monolayer GeS on VN(100); r2SCAN+rVV10 with HSE06 band edges (remark: this method failed a lab check: a barrier's change between two contacts, against spectra); electron Schottky barrier: 0.412 eV; hole Schottky barrier: 1.987 eV
Sc2Au3Zn (P-3m1); DFT-PBEsol; density of states within about 0.2 eV of the Fermi energy: 0.568 states/eV per atom; Drude plasma energy ħω_p averaged over directions: 5.458 eV; ωp (basal plane): 5.367 eV; c-axis Drude plasma frequency: 5.635 eV; mean ρ0 × λ over crystal directions: 10.17 10⁻¹⁶ Ω m²; (ρλ)_ab: 10.40 10⁻¹⁶ Ω m²
BaFe2F7 (P-1); r2SCAN+U; stiffness coefficient c44: 33.1 GPa; stiffness coefficient c55: 29.7 GPa; stiffness coefficient c66: 29.2 GPa; stiffness coefficient c14: -4.0 GPa; stiffness coefficient c15: 1.2 GPa; stiffness coefficient c16: 4.5 GPa
Al3BAs3Sb (Amm2), -3% uniaxial strain along [001]; DFT-HSE06; calculated bandgap energy: 1.38 eV
W3SiGe5 (C2), shear strain of +5.4% between the [001] and [010] directions; HISS+SOC; elastic strain energy: 16.39 meV atom⁻¹; shear stress: 6.835 GPa
CaFeCuC (P4/nmm); DFT-r2SCAN; largest sphere-integrated spin magnetisation: 0.90 μB
Ga4SnSb2Se (I-42m); DFT-r2SCAN; a-axis length: 6.061 Å; cell length c: 12.15 Å; crystal density: 5.359 g/cc; mean distance to the closest neighbouring atom: 2.609 Å
LiH2I (Pmmn); r2SCAN+D3(BJ); calculated smallest valence-to-conduction band gap at the same k-point: 5.327 eV
Au6Cu5In, (001)-cut slab, ~13 Å slab cut parallel to the {110} planes of the cubic parent structure; DFT-PBEsol; electron work function: 5.08 eV
BaLa2(Te3O8)(TeO3)2 (C2/c); DFT-HSE06; calculated bandgap energy: 4.51 eV
MnZnSb (P21/m); DFT-r2SCAN; compression modulus: 58 GPa
Lu4Ni13C4 (Cmmm); DFT-r2SCAN; density of states at the Fermi level: 0.47 per eV per atom
C8H11NO7 (P-1); r2SCAN+rVV10; stiffness coefficient c44: 35.1 GPa; stiffness coefficient c55: 4.8 GPa; stiffness coefficient c66: 5.2 GPa; stiffness coefficient c14: -3.1 GPa; stiffness coefficient c15: -0.1 GPa; stiffness coefficient c16: 1.5 GPa
alpha-quartz SiO2 (P3221), interstitial F next to interstitial F; DFT-r2SCAN (remark: the host may rearrange around F_i–F_i(0); F_i can rearrange into a lower defect); complex binding energy (energy cost of separating the pair) for F_i⁰ + F_i⁰ → (F_i-F_i)⁰: 1.90 eV
Ca2LaTaO6 (C2/m), shear strain of +1.12% between the [100] and [010] directions; r2SCAN+D3(BJ)+SOC; elastic strain energy: 0.093 meV atom⁻¹; shear stress: 0.188 GPa
Fm-3m Al (100)/I-4 ZnIn2Te4 (100) stack; r2SCAN+rVV10; shortest distance across the interface: 2.74 Å; interface dipole: -0.840 eV